First-principles data

MACE-MPA-0 (machine-learned potential) gives Li16TaNbP8O (R3) a cell volume (hexagonal axes) of 1294 Å³ and a number of atoms in the cell of 81.